Calculated properties

According to HLE17, a neutral potassium vacancy (V_K) (12-fold site) in Tl₁₃Na₃K₈ (space group R-3m, rhombohedral) (24-atom cell) has a density of states within about 0.4 eV of the Fermi energy of 0.532 states/eV per atom.